DFT-r2SCAN gives Ag3Zn2F8 in C2/m (remark: has imaginary modes) a maximum imaginary frequency in the phonon spectrum (given as negative) of -16 cm-1.
r2SCAN+rVV10 predicts that Ba2Ca3Sb4 in P2_1/c has an incompressibility of 36 GPa.
DFT-r2SCAN gives a neutral Zn vacancy (site 2 of 2) in MgSnZn2O4 in Cm (32-atom cell, from the pure elements) an E_form of 0.61 eV.
DFT-r2SCAN gives Sc6CuAu5 in Cmmm (remark: metallic, and in good metals electrons carry most of the heat) a ratio of bulk to shear moduli (K/G) of 2.76, a speed of longitudinal sound waves of 4.13 km s⁻¹, a transverse wave speed cT of 2.04 km s⁻¹, a Debye sound velocity vD of 2.29 km s⁻¹, a TD of 256 K and a minimum lattice thermal conductivity of 0.64 W/(m·K).
DFT-HSE06 gives the (010) facet of CsNa2F3 in Immm (6.9 Å film) a γ_surf of 0.28 J/m2.
DFT-r2SCAN predicts that HoRh2B2C in I4/mmm has a superconducting critical temperature Tc at μ* = 0.10 without 4f magnetic moments of 0.96 K and a superconducting critical temperature Tc at μ* = 0.16 without 4f magnetic moments of 0.16 K.
DFT-r2SCAN gives Zr32C31 in Pm-3m a Fermi-level density of states of 0.14 per eV per atom.
DFT-HSE06 gives V_Ca^0 (next to 6 Ca, 2 Sn and 6 Zn) in Ca6Zn5Sn in Immm (24-atom cell, from the pure elements) (remark: doubtful: it includes the strain energy of another functional's geometry) an E_form of 1.27 eV.
GW (G₀W₀@HSE06) gives Cu3AsSeS3 in Cm a VBM quasiparticle weight Z of 0.72 and a quasiparticle residue at the bottom of the conduction band of 0.73.
r2SCAN shifted to the HSE06 gap gives YBi2O4F in P4/mmm a theoretical absorption edge offset above Eg of 0.29 eV, a direct absorption onset at α = 10 μm⁻¹ of 4.30 eV, a linear absorption coefficient (direct transitions, 589 nm) of 0.00 per μm and a η_max of an ideal 0.5 μm thick solar cell (direct transitions only) of 8.8 %.
DFT-r2SCAN predicts that CaScSn in P4/nmm has an incompressibility of 47 GPa.
r2SCAN+U+rVV10 predicts that Na2LiCrBr6 in R3 has a distance to the convex hull of 34 meV atom⁻¹ and a mass per unit volume of 3.59 g/cm3.
DFT-r2SCAN predicts that SrCaPd2 in Amm2 has a C44 of 21.5 GPa, a C55 of 28.5 GPa and a C66 of 26.9 GPa.
r2SCAN+rVV10 predicts that melt-quenched amorphous titanium aluminum oxide (Ti0.82Al0.18O1.91) (remark: a learned potential made the glass) has a mean Born effective charge (BEC) on aluminum atoms of 3.35 e, a mean Born effective charge (BEC) on oxygen atoms of -2.53 e and a mean Born effective charge (BEC) on titanium atoms of 5.14 e.
r2SCAN+D3 gives melt-quenched amorphous Se-Ge (31 at.% Ge, balance Se) (remark: a learned potential made the glass) an E_form of -0.169 eV atom⁻¹.
PET-OMat-S (machine-learned potential) gives FeRh2Al3 in P4/mmm an incompressibility of 183 GPa.